DFT results

Ru2PO5 in I41/amd; PBEsol+DMFT; electronic heat capacity coefficient 2.536 mJ/(mol K²)
TiHf3As4 in P3m1; PBEsol+DMFT; electronic heat capacity coefficient 6.176 mJ/(mol K²)
AgPtRh in P2/m, 1 + 1 superlattice; PBEsol+DMFT; electronic heat capacity coefficient 15.180 mJ/(mol K²)
TiZrHf2N4 in P3m1; PBEsol+DMFT; electronic heat capacity coefficient 6.224 mJ/(mol K²)
dititanium carbide (Ti2C) in Pnnm, on the lattice of Sc2C; PBEsol+DMFT; electronic heat capacity coefficient 7.467 mJ/(mol K²)
ZrTi2BaO6 in P4/mmm; PBEsol+DMFT; electronic heat capacity coefficient 15.34 mJ/(mol K²)
VMnFeGa in P-43m; PBEsol+DMFT; electronic heat capacity coefficient 18.028 mJ/(mol K²)
RuHf3N4 in Cmmm; PBEsol+DMFT; electronic heat capacity coefficient 22.752 mJ/(mol K²)
Co2IrPtAl12 in Pm; PBEsol+DMFT; electronic heat capacity coefficient 39.02 mJ/(mol K²)
Cu2Sr2O5 in Pbam; PBEsol+DMFT; electronic heat capacity coefficient 3.294 mJ/(mol K²)
Si3NbO8 in Cmmm; PBEsol+DMFT; electronic heat capacity coefficient 3.70 mJ/(mol K²)
W2Ti2C3 in C2/m; PBEsol+DMFT; electronic heat capacity coefficient 5.579 mJ/(mol K²)
AlNi5 (0 1 0) surface in Pmmn, 11.1 Å film; PBEsol+DMFT; electronic heat capacity coefficient 54.402 mJ/(mol K²)
AuZnRhSc in Pmmm; PBEsol+DMFT; electronic heat capacity coefficient 4.832 mJ/(mol K²)
WVO4 in I41md, +3% uniaxial strain along [100]; PBEsol+DMFT; electronic heat capacity coefficient 13.608 mJ/(mol K²)
WVTaSi6 (0 1 0) surface in Fmm2, 4.0 Å film; PBEsol+DMFT; electronic heat capacity coefficient 28.431 mJ/(mol K²)
Ag5Rh4 in I4/mmm; PBEsol+DMFT; electronic heat capacity coefficient 42.966 mJ/(mol K²)
IrCrTe in Cmcm; PBEsol+DMFT; electronic heat capacity coefficient 3.411 mJ/(mol K²)
Pd3V in P63/mmc; PBEsol+DMFT; electronic heat capacity coefficient 30.448 mJ/(mol K²)
V2CdSe4 in C2/m; PBEsol+DMFT; electronic heat capacity coefficient 24.878 mJ/(mol K²)
Al6Zn2Fe in P-62m, -1% biaxial strain in the (0001) plane; PBEsol+DMFT; electronic heat capacity coefficient 12.105 mJ/(mol K²)
RuW5Al6 in Immm; PBEsol+DMFT; electronic heat capacity coefficient 21.00 mJ/(mol K²)
PdFeS2 in P-6m2; PBEsol+DMFT; electronic heat capacity coefficient 12.240 mJ/(mol K²)
VGeO2 in R-3m; PBEsol+DMFT; electronic heat capacity coefficient 78.92 mJ/(mol K²)